Calculated properties

| Formula | Space group | Method | Remark | Result |
|---|---|---|---|---|
| ErAsSe | Pnma | r2SCAN meta-GGA | 4f moments left out | total magnetic moment 0.00 μB/formula unit |
| Cs1 Dy5 S8 | C2/m | r2SCAN+rVV10 | 4f moments left out | net moment 0.00 μB per formula unit |
| Fe1 Ni2 Pt1 | Pmma | DFT (PBEsol) | another spin order may be lower | total spin moment per formula unit 4.74 μB |
| VF3 (vanadium(III) fluoride) | R-3c | HSE06+D3 | - | total spin moment 0.00 μB per formula unit |
| Ac2SbTe | P4/mmm | r2SCAN meta-GGA | - | total spin moment 0.00 μB per formula unit |
| CsWF6 | R-3 | HSE06+D3 | - | magnetic moment 0.00 μB/formula unit |
| Cd1 Cu1 F5 | P-1 | r2SCAN meta-GGA | - | net moment 0.00 μB/formula unit |
| LaMnAl4 | Pmma | DFT (PBEsol) | other calculations of this phase find no net moment | magnetic moment 1.59 μB per formula unit |
| B1 P1 S6 Sc2 | P-3 | r2SCAN+rVV10 | - | net magnetic moment 0.00 μB per formula unit |
| KCa4P2Br3 | R-3m | r2SCAN meta-GGA | - | total magnetic moment 0.00 μB/formula unit |
| Co1 Cu2 Ni5 | Pm | DFT-LDA | another spin order may be lower | magnetic moment 4.03 μB/formula unit |
| Co1 Mn1 O5 Y1 | C2/c | r2SCAN+U | - | magnetic moment 0.00 μB/formula unit |
| As4 Ca2 Fe3 | P2/c | r2SCAN meta-GGA | - | magnetic moment 2.36 μB/formula unit |
| C1 Fe1 Ru1 S1 | Pmn2_1 | HSE06 hybrid DFT | another spin order may be lower | magnetic moment 2.37 μB/formula unit |
| Au3 P3 V2 | C2/m | r2SCAN+rVV10 | the magnetic order is undecided | net magnetic moment per formula unit 0.23 μB |
| Cs1 O6 Pu1 U1 | Imma | r2SCAN+U | - | total magnetic moment 3.00 μB per formula unit |
| Be19 S19 Si1 | P3 | r2SCAN meta-GGA | - | net moment 0.00 μB/formula unit |
| Au1 Fe1 La4 | C2/c | r2SCAN meta-GGA | - | magnetic moment per formula unit 0.64 μB |
| Co7 Mn1 | P4/mmm | DFT (PBEsol) | another spin order may be lower | magnetic moment 10.72 μB/formula unit |
| Ba1 Bi1 H1 Pd1 | P3m1 | r2SCAN+rVV10 | - | net magnetic moment 0.00 μB/formula unit |
| Cl6 Ga2 Zr1 | R-3 | rVV10 | - | net moment per formula unit 0.00 μB |
| Li5V3O8 | C2/m | r2SCAN+U | - | total spin moment 0.00 μB per formula unit |
| B4 La5 N9 | Pbcm | r2SCAN meta-GGA | - | total magnetic moment per formula unit 0.00 μB |
| La1 Ni1 O2 | P4/mmm | LDA (VWN) | doubtful | net magnetic moment 0.00 μB/formula unit |
| ErIrIn | P-62m | r2SCAN meta-GGA | 4f moments left out | magnetic moment per formula unit 0.00 μB |
| FeZn3Si2O8 | P21/c | PBE+U | another spin order may be lower | magnetic moment 4.00 μB/formula unit |
| Al3 Ge3 Ni1 | R3m | r2SCAN meta-GGA | - | total magnetic moment 0.00 μB per formula unit |
| As1 Rh1 Zr1 | F-43m | r2SCAN+rVV10 | - | total spin moment 0.00 μB/formula unit |
| Cr1 Pt2 Rh1 | P4/mmm | DFT (PBE) | - | total magnetic moment 2.14 μB per formula unit |
| ZrMo2 Laves phase | - | PBE+D3 | - | magnetic moment 0.00 μB per formula unit |
| O4 Po1 Se1 | Pmc2_1 | r2SCAN+rVV10 | - | net moment 0.00 μB per formula unit |
| Hf5 O12 Rb4 | P-3 | r2SCAN+rVV10 | - | total magnetic moment 0.00 μB per formula unit |